| compound | space group | method | result |
|---|---|---|---|
| ordered Hf0.75Ti0.25 | P63/mmc | r2SCAN | Bader partial charge averaged over Hf sites -0.18 e; Bader partial charge averaged over Ti sites 0.56 e |
| La5SnTe4 | I4/m | r2SCAN+rVV10 | Bader partial charge averaged over La sites 1.51 e; Bader partial charge averaged over Sn sites -1.84 e; Bader partial charge averaged over Te sites -1.43 e |
| BaRhO3 | R-3m | r2SCAN | Bader partial charge averaged over Ba sites 1.64 e; Bader partial charge averaged over Rh sites 1.54 e; Bader partial charge averaged over O sites -1.06 e |
| Zr9Mo4Rh | P63/mmc | r2SCAN | Bader partial charge averaged over Zr sites 0.85 e; Bader partial charge averaged over Mo sites -1.30 e; Bader partial charge averaged over Rh sites -2.42 e |
| BaAu2Ga | Pmmn | r2SCAN | Bader partial charge averaged over Ba sites 1.34 e; Bader partial charge averaged over Au sites -0.82 e; Bader partial charge averaged over Ga sites 0.29 e |
| Co10SnB3 | Fm-3m | r2SCAN | Bader partial charge averaged over Co sites 0.09 e; Bader partial charge averaged over Sn sites 0.62 e; Bader partial charge averaged over B sites -0.49 e |
| Np3As4 | I-43d | r2SCAN | Bader partial charge averaged over Np sites 1.57 e; Bader partial charge averaged over As sites -1.18 e |
| RbNa2NbO4 | I-42m | r2SCAN | Bader partial charge averaged over Rb sites 0.84 e; Bader partial charge averaged over Na sites 0.88 e; Bader partial charge averaged over Nb sites 2.63 e; Bader partial charge averaged over O sites -1.31 e |
| C28H12F2I2N4S12 | P-1 | r2SCAN+rVV10 | Bader partial charge averaged over C sites 0.05 e; Bader partial charge averaged over H sites 0.12 e; Bader partial charge averaged over N sites -1.30 e; Bader partial charge averaged over S sites 0.27 e; Bader partial charge averaged over I sites 0.33 e; Bader partial charge averaged over F sites -0.69 e |
| TiNbAlC | P-3m1 | r2SCAN | Bader partial charge averaged over Ti sites 1.45 e; Bader partial charge averaged over Nb sites 1.02 e; Bader partial charge averaged over Al sites -0.52 e; Bader partial charge averaged over C sites -1.95 e |
| LaRuIrB2 | I-4m2 | r2SCAN | Bader partial charge averaged over La sites 1.64 e; Bader partial charge averaged over Ru sites -0.32 e; Bader partial charge averaged over Ir sites -0.84 e; Bader partial charge averaged over B sites -0.24 e |
| Tl3InS3 | P21/m | r2SCAN+rVV10 | Bader partial charge averaged over Tl sites 0.52 e; Bader partial charge averaged over In sites 1.43 e; Bader partial charge averaged over S sites -1.00 e |
| Rb2IrBrCl5 | I4mm | r2SCAN+rVV10 | Bader partial charge averaged over Rb sites 0.87 e; Bader partial charge averaged over Ir sites 1.16 e; Bader partial charge averaged over Br sites -0.38 e; Bader partial charge averaged over Cl sites -0.50 e |
| TlThF5 | P21/c | r2SCAN | Bader partial charge averaged over Tl sites 0.90 e; Bader partial charge averaged over Th sites 3.05 e; Bader partial charge averaged over F sites -0.79 e |
| Bi2In2Se5 | P-3m1 | r2SCAN+rVV10 | Bader partial charge averaged over Bi sites 1.07 e; Bader partial charge averaged over In sites 0.92 e; Bader partial charge averaged over Se sites -0.80 e |
| C10H10N4PtS4 | P-1 | r2SCAN+rVV10 | Bader partial charge averaged over Pt sites 0.32 e; Bader partial charge averaged over C sites 0.37 e; Bader partial charge averaged over N sites -1.28 e; Bader partial charge averaged over H sites 0.08 e; Bader partial charge averaged over S sites 0.09 e |
| CaNiPt2 | R-3m | r2SCAN | Bader partial charge averaged over Ca sites 1.42 e; Bader partial charge averaged over Ni sites 0.12 e; Bader partial charge averaged over Pt sites -0.77 e |
| Ca3P2S8 | P-3m1 | r2SCAN | Bader partial charge averaged over Ca sites 1.61 e; Bader partial charge averaged over P sites 1.88 e; Bader partial charge averaged over S sites -1.07 e |
| Ti3Ir2Ge3 | P-62m | r2SCAN | Bader partial charge averaged over Ti sites 1.43 e; Bader partial charge averaged over Ir sites -1.40 e; Bader partial charge averaged over Ge sites -0.50 e |
| CaIn4SnS8 | R3m | r2SCAN+rVV10 | Bader partial charge averaged over Ca sites 1.52 e; Bader partial charge averaged over In sites 1.41 e; Bader partial charge averaged over Sn sites 1.17 e; Bader partial charge averaged over S sites -1.04 e |
| C30H32Cl2Cu2N6O2S2 | C2/m | r2SCAN+rVV10 | Bader partial charge averaged over N sites -1.32 e; Bader partial charge averaged over H sites 0.08 e; Bader partial charge averaged over Cu sites 0.72 e; Bader partial charge averaged over C sites 0.17 e; Bader partial charge averaged over O sites -1.34 e; Bader partial charge averaged over S sites 1.36 e |
| BaCaPb | Pnma | r2SCAN | Bader partial charge averaged over Ba sites 1.16 e; Bader partial charge averaged over Ca sites 1.30 e; Bader partial charge averaged over Pb sites -2.45 e |
| Ag3Au3In2 | Pmmm | r2SCAN | Bader partial charge averaged over Ag sites 0.04 e; Bader partial charge averaged over Au sites -0.51 e; Bader partial charge averaged over In sites 0.71 e |
| Rb3Cr2Br9 | P63/mmc | r2SCAN+U+rVV10 | Bader partial charge averaged over Rb sites 0.87 e; Bader partial charge averaged over Cr sites 1.47 e; Bader partial charge averaged over Br sites -0.62 e |